Computed values

ZnRe2N4 (space group P6_3/mmc, no. 194), carriers: electrons; HSE06 (remark: or more); largest principal electron effective mass (HSE06) 50 mₑ